Crystal	Space group	Method	Result
KYMo2O8	P-3m1, No. 164	DFT (r2SCAN)	atomic volume 18.8 Å3/atom
Ba2EuReO6	Fm-3m, No. 225	DFT (r2SCAN)	DOS at EF with SOC 0.54 per eV per atom